Computed values

Within HSE06 hybrid DFT, rhombohedral SrBiMnFeO₆ [R3] is found to have a theoretical E_g^dir of 2.66 eV and a theoretical band gap with SOC of 2.43 eV.
triclinic C₇H₉LiO₉S [P1̄] was studied in HSE06 hybrid DFT, where its theoretical E_g^dir equals 3.17 eV and its theoretical band gap with SOC equals 3.17 eV.